BaLuCuS$_3$ (space group Cmcm, orthorhombic) by r2SCAN meta-GGA -> energy spacing of the two uppermost valence bands 0.04 eV